DFT results

With rVV10, we obtain for CH6BF4N3 (R3m) (at 1 GPa) (remark: doubtful) an electron effective mass m* of 2.29 m₀.

Calculations on Sr2CaS3 (Immm, No. 71) with r2SCAN+rVV10 yield a bulk modulus B0 of 57 GPa.

With MS2, we obtain for Kr (Fm-3m, No. 225) (remark: doubtful) a hole effective mass (harmonic mean over directions) of 3.038 m₀.

Calculations on Ba8PdAu2 (C2/m, No. 12) with r2SCAN meta-GGA yield a second-order elastic constant C44 of 4.7 GPa, a second-order elastic constant C55 of 7.6 GPa, a second-order elastic constant C66 of 8.3 GPa, a second-order elastic constant C15 of -2.6 GPa, a second-order elastic constant C25 of -0.7 GPa and a second-order elastic constant C35 of 0.4 GPa.